[PET-OMat-S (machine-learned potential)] Sn8GeC7 (space group P-4, #81): unit cell volume = 339.4 Å³, number of atoms in the cell = 16, volume per atom = 21.21 Å³